DFT results

| Compound | Symmetry | Theory | Remark | ΔHf [eV per atom] | experiment |
|---|---|---|---|---|---|
| BaPt2BiSb | P21/m | r2SCAN | - | -0.81 | - |
| CuCo2 | P-3m1, No. 164 | PBEsol | - | 0.07 | - |
| AlPdLa | P-6m2, No. 187 | MS-PBEl | - | -0.74 | - |
| Fe5B2 | Cmmm, No. 65 | r2SCAN | - | -0.19 | - |
| LiBa2Mg2Al5N8 | P-1 | HSE06 | - | -1.12 | - |
| AuCuTl2Cl6 | I4/mmm, No. 139 | r2SCAN+rVV10 | - | -0.89 | - |
| (C8H14N2)Cl2 | P-1 | r2SCAN+rVV10 | - | -0.29 | - |
| Sc2Ir11AuIn2 | I4/mmm | vdW-DF-cx | doubtful: it includes the strain energy of another functional's geometry | -0.22 | - |
| La5CaS8 | I-4, No. 82 | r2SCAN | - | -2.50 | - |
| TiNbCo4 | P4122 | PBEsol | - | -0.27 | - |
| Sn3AlZr12 | P4/mmm, No. 123 | r2SCAN | - | -0.37 | - |
| Al4PdSi | R-3m, No. 166 | r2SCAN | - | -0.31 | - |
| trigonal lithium metaniobate | - | HSE06 | - | -2.66 | formation enthalpy = -1338 kJ/mol, or -2.774 eV/atom |
| ZnMgSe2 | Pna2_1, No. 33 | r2SCAN+rVV10 | - | -1.13 | - |
| CrCuCs2S4 | C2/c, No. 15 | r2SCAN+rVV10 | - | -1.02 | - |
| Al3CsS5 | P2_1/c, No. 14 | r2SCAN+rVV10 | - | -1.42 | - |